Calculated properties

crystal; symmetry; system; functional; total magnetic moment per atom [μB per atom]
tetragonal scheelite BiO4V; -; -; r²SCAN+rVV10; 0.00
YMn2Si2; Fmmm; -; vdW-DF-cx; 0.72
trigonal ErLaLi2Si2; P-3m1, trigonal; -; GGA-PBEsol; 0.47
monoclinic Nb2O12P3; C2/c, monoclinic; -; r²SCAN; 0.06
cubic As2O7W; P213, cubic; -; r²SCAN+U; 0.00
monoclinic AtBr5V2; C2, monoclinic; -; r²SCAN+U+rVV10; 0.00
Zr5CuSn3; P63/mcm; -; r²SCAN; 0.00
hexagonal GaGeTi4; P-6m2, hexagonal; -; revTPSS; 0.00
trigonal As2Se5Sn2; P-3m1, trigonal; -; HSE06+D3; 0.00
monoclinic NiO6Pd2Se; C2/c, monoclinic; -; r²SCAN+U; 0.00
RuFeP2; P21/m; +0.5% biaxial strain in the (001) plane; r²SCAN-L; 0.09
triclinic FeNi2Pt3; P-1, triclinic; -; HSE; 1.09
orthorhombic CsOPS2; Pnna, orthorhombic; -; r²SCAN+rVV10; 0.00
orthorhombic As2Sn; Pnnm, orthorhombic; -; r²SCAN; 0.00
cubic Gd3O12Sc5; Ia-3d, cubic; -; r²SCAN; 0.00
hexagonal Au3DyGa2; P6/mmm, hexagonal; -; r²SCAN; 0.75